Q: What does MACE-MPA-0+D3(BJ) (machine-learned potential) give for SnCd$_4$Te$_5$ in No. 44 (remark: doubtful: it relaxed to a cell whose proportions differ from the given one's by over 8%)?
A: The volume of the conventional unit cell is 730.3 Å³ and the number of formula units Z is 2.

Task: estimate the r²SCAN result for GaRh$_3$ in No. 59.
Answer: volume of the conventional unit cell 110.2 Å³ and number of formula units Z 2

Q: What does r²SCAN give for Ni$_5$Ca$_6$LiN$_6$ in No. 47?
A: The volume of the conventional unit cell is 266.8 Å³, the number of formula units Z is 1 and the volume per atom is 14.82 Å³.

Q: What does r²SCAN give for CsTlMg2Sb2 in P-3m1?
A: The volume of the conventional unit cell is 202.8 Å³ and the number of atoms in the cell is 6.

Q: What does r2SCAN+rVV10 give for Sn$_3$I$_4$Br$_2$ in No. 164?
A: The volume of the conventional unit cell (Z = 1) is 346.3 Å³ and the volume per atom is 38.48 Å³.

Q: What does PET-MAD-S 1.6 (machine-learned potential) give for CdAg$_2$SiS$_2$Se$_2$ in No. 5?
A: The volume of the conventional unit cell (Z = 2) is 381.5 Å³.

Q: What does MACE-MPA-0 (machine-learned potential) give for PbTbLi in No. 216?
A: The volume of the conventional unit cell (Z = 4) is 295.5 Å³.

Task: estimate the PET-MAD-S 1.6 (machine-learned potential) result for NbZr$_2$TaN$_4$ in No. 187.
Answer: volume of the conventional unit cell 90.05 Å³ and number of formula units Z 1